crystal  space group  functional  density of states at the Fermi level [per eV per atom]
Sr<sub>3</sub>Pd<sub>4</sub>Si<sub>2</sub>  C2/m  DFT-r2SCAN  0.48
Zr2Mo3Ir  P63/mmc  DFT-r2SCAN  0.84
BaRh<sub>2</sub>Si  Pmmn  DFT-r2SCAN  0.35
Pd6GaSb2  P-62m  DFT-r2SCAN  0.17
Ta<sub>8</sub>Nb<sub>3</sub>W<sub>2</sub>  P-1  DFT-r2SCAN  1.04
Sc12Ni6Ag  Im-3  DFT-r2SCAN  0.98
La<sub>8</sub>CoPdPt<sub>2</sub>  P2/m  DFT-r2SCAN  0.72
VPd<sub>7</sub>  I4/mmm  DFT-r2SCAN  1.09
MoNi6Al  P4/mmm  DFT-r2SCAN  0.81
Ba<sub>2</sub>AgZrTe<sub>5</sub>  Cmc2<sub>1</sub>  r²SCAN+rVV10  0.42
WC-type vanadium nitride  -  DFT-r2SCAN  0.10
PrPdPb  P-62m  DFT-r2SCAN  0.37
Hf<sub>9</sub>Ni<sub>11</sub>  I4/m  DFT-r2SCAN  0.50
Nb<sub>3</sub>Se<sub>2</sub>S<sub>4</sub>  P3m1  r²SCAN+rVV10  0.39
V<sub>4</sub>Mo<sub>3</sub>Fe  P4/mmm  DFT-r2SCAN  0.59
FePd<sub>6</sub>Sb  P4/mmm  DFT-r2SCAN  0.38